Calculated properties

According to PBEsol, HfSnS4 (space group R-3m) has a volume of the conventional unit cell (hexagonal axes) of 385.3 Å³ and a number of atoms in the cell of 18.
At the r2SCAN level, AuPt₃Ca₄ (space group Pmm2) shows a unit-cell volume of 186.5 Å³ and a number of atoms in the cell of 8.
According to AM05, RuIrGeTi (space group P4mm) has a unit-cell volume (4 atoms) of 56.43 Å³.
At the r2SCAN level, Co₇Ge₄ (space group Cm) shows a cell volume V of 267.5 Å³ and a number of formula units Z of 2.